DFT results

With DFT-r2SCAN, we obtain for Sr₂NbN₃ (space group C2/c) (600 K) a lattice thermal conductivity κL of an individual 100 nm crystallite along the a axis of 1.4 W/mK, a lattice thermal conductivity along the b axis within a single 100 nm grain of 1.1 W/mK and a lattice contribution to the thermal conductivity along c within one grain of size 100 nm of 1.2 W/mK.

With r2SCAN+rVV10, we obtain for CsHoZnTe3 (space group Cmcm) (at 300 K) a lattice thermal conductivity κL of an individual 100 nm crystallite along the a axis of 1.5 W/mK, a lattice thermal conductivity along the b axis within a single 100 nm grain of 0.38 W/mK and a lattice contribution to the thermal conductivity along c within one grain of size 100 nm of 0.95 W/mK.

With DFT-r2SCAN, we obtain for HoOF (space group R3̄m) (300 K) a lattice thermal conductivity κL of an individual 100 nm crystallite along the a axis of 5.3 W/mK, a lattice thermal conductivity along the b axis within a single 100 nm grain of 5.3 W/mK and a lattice contribution to the thermal conductivity along c within one grain of size 100 nm of 3.5 W/mK.

Calculations on Ba₂Mg₂CuP₃ (space group P6₃/mmc) (300 K) with DFT-r2SCAN yield a lattice thermal conductivity κL of an individual 100 nm crystallite along the a axis of 2.6 W/mK, a lattice thermal conductivity along the b axis within a single 100 nm grain of 2.6 W/mK and a lattice contribution to the thermal conductivity along c within one grain of size 100 nm of 1.2 W/mK.

Calculations on CaAl₂As₂O₇ (space group R32) (600 K) with DFT-r2SCAN yield a lattice thermal conductivity κL of an individual 100 nm crystallite along the a axis of 2.7 W/mK, a lattice thermal conductivity along the b axis within a single 100 nm grain of 2.7 W/mK and a lattice contribution to the thermal conductivity along c within one grain of size 100 nm of 2.1 W/mK.

With DFT-r2SCAN, we obtain for Gd6BiO12 (space group R-3) (at 300 K) (remark: metallic, and in good metals electrons carry most of the heat; the lattice part leaves out scattering by electrons, so may be too high) a lattice thermal conductivity κL of an individual 100 nm crystallite along the a axis of 3.5 W/mK, a lattice thermal conductivity along the b axis within a single 100 nm grain of 3.5 W/mK and a lattice contribution to the thermal conductivity along c within one grain of size 100 nm of 3.9 W/mK.

Calculations on CoU₂S₅ (space group C2/c) (300 K) with DFT-r2SCAN yield a lattice thermal conductivity κL of an individual 100 nm crystallite along the a axis of 1.0 W/mK, a lattice thermal conductivity along the b axis within a single 100 nm grain of 0.82 W/mK and a lattice contribution to the thermal conductivity along c within one grain of size 100 nm of 1.0 W/mK.

Calculations on Co₂FeSnO₆ (space group R3) (300 K) with r2SCAN+U yield a lattice thermal conductivity κL of an individual 100 nm crystallite along the a axis of 7.0 W/mK, a lattice thermal conductivity along the b axis within a single 100 nm grain of 7.0 W/mK and a lattice contribution to the thermal conductivity along c within one grain of size 100 nm of 7.9 W/mK.

With DFT-r2SCAN, we obtain for Ca₂GaGeN (space group P2₁/m) (600 K) a lattice thermal conductivity κL of an individual 100 nm crystallite along the a axis of 1.5 W/mK, a lattice thermal conductivity along the b axis within a single 100 nm grain of 1.9 W/mK and a lattice contribution to the thermal conductivity along c within one grain of size 100 nm of 0.82 W/mK.

Calculations on wurtzite-stannite Ag₂ZnGeS₄ (300 K) with DFT-r2SCAN yield a lattice thermal conductivity κL of an individual 100 nm crystallite along the a axis of 1.2 W/mK, a lattice thermal conductivity along the b axis within a single 100 nm grain of 0.59 W/mK and a lattice contribution to the thermal conductivity along c within one grain of size 100 nm of 0.77 W/mK.

Calculations on GeSbP (space group Pm) (300 K) with r2SCAN+rVV10 yield a lattice thermal conductivity κL of an individual 100 nm crystallite along the a axis of 3.7 W/mK, a lattice thermal conductivity along the b axis within a single 100 nm grain of 10 W/mK and a lattice contribution to the thermal conductivity along c within one grain of size 100 nm of 2.5 W/mK.